With r²SCAN+rVV10, we obtain for C14H14CuN8O12 in P-1, #2 a zz component of the Cu electric-field-gradient tensor in its principal axis system of -12.8 ×10²¹ V/m², a copper electric field gradient (EFG) asymmetry parameter of 0.10, an unsigned quadrupole coupling constant (QCC) of Cu of 68.0 MHz and a highest nuclear quadrupole resonance frequency of copper of 34.0 MHz.
Calculations on MnFe4Al3 in P4/mmm, #123 with r2SCAN meta-GGA yield a V/N of 12.8 Å³/atom.
Calculations on Ca2Ni3RuP4 in P-4m2 with r2SCAN meta-GGA yield an elastic tensor component C11 of 185 GPa, an elastic tensor component C12 of 89.5 GPa, an elastic tensor component C13 of 98.3 GPa, an elastic tensor component C33 of 226 GPa, an elastic tensor component C44 of 72.5 GPa and an elastic tensor component C66 of 50.6 GPa.
Calculations on Ge_Zr-N_O in monoclinic zirconia with HSE06 hybrid DFT (remark: the host may rearrange around Ge_Zr–N_O(+7); Ge_Zr–N_O(+7) may not be converged) yield a metastable (+7/+6) defect level above the top of the valence band of 1.12 eV and a metastable (+7/+6) defect level below the bottom of the conduction band of 4.08 eV.
Calculations on the Ta2AlC (0001)/BAs (110) interface with r²SCAN+rVV10 (remark: this method failed a lab check: work of separation) yield a separation work of 3.32 J/m².
Calculations on LaOs2 in P63/mmc with MS2 yield a magnetization M of 0.00 Bohr magnetons per atom.
With r²SCAN+rVV10, we obtain for LiZr2RhIrCuSn2 in P3m1, #156 (remark: without scattering by electrons; metallic, and in good metals electrons carry most of the heat; the lattice part leaves out scattering by electrons, so may be too high) a lattice contribution to the thermal conductivity along a at 300 K (Boltzmann transport, r2SCAN functional) of 2.06 W/m·K, a lattice thermal conductivity along the b axis at 300 K (BTE, r2SCAN) of 2.06 W/m·K, a lattice thermal conductivity along [001] at 300 K obtained by solving the BTE with r2SCAN force constants of 1.81 W/m·K, an isotopically pure average lattice thermal conductivity at 300 K (r2SCAN, BTE) of 1.99 W/m·K and a maximum directional lattice thermal conductivity at 300 K from the Boltzmann transport equation with r2SCAN of 2.06 W/m·K.
With HSE06 hybrid DFT, we obtain for ordered Ba0.5Ca0.5Se in R3m, #160 a calculated minimum direct energy gap of 3.29 eV and a calculated band-gap energy (incl. SOC) of 2.77 eV.
Calculations on NaMoSbO5 in P2_1/c, #14 with r2SCAN meta-GGA yield an elastic tensor component C46 of 4.4 GPa.
With r2SCAN meta-GGA, we obtain for ordered Mg0.5Zn0.5O in P4/mmm, #123 a V/N of 9.5 Å³/atom.
With DFT (PBEsol), we obtain for CuZn2AlTe4 in Aem2, #39 an energy relative to the I-42m ordering of 9.618 meV/atom.
Calculations on K2SnSe3 in P-1, #2 with r²SCAN+rVV10 yield a m_e* (DOS) of 0.44 m0, an effective density of states in the conduction band at 300 K of 7.4e+18 cm^-3, an energy separation to the next conduction band of 0.39 eV, a m_h* of 1.9 m0, a valence band DOS mass of 4.2 m0 and an effective density of states in the valence band at 300 K of 2.1e+20 cm^-3.
With DFT-LDA, we obtain for ruthenium(III) oxide in C2/c, #15 a V/N of 10.1 Å³/atom.
Calculations on B7N5P2 in I-4m2, #119 with PET-MAD-S 1.6 (machine-learned potential) yield a bulk elastic modulus of 266 GPa.
With r2SCAN meta-GGA, we obtain for sodium ditungstate in Cmce, #64 an electronic part of the relative permittivity (ε_el) of 3.09, a lowest optical phonon frequency at Γ of 33 1/cm, a highest zone-centre phonon wavenumber with the longitudinal-optical (LO) correction of 985 1/cm and an average frequency ω_avg of the polar lattice vibrations of 180 1/cm.
With PBEsol+D3(BJ), we obtain for germanium tetrafluoride in I-43m, #217 a softest optical mode frequency at q = 0 (negative if unstable) of 122.6 1/cm.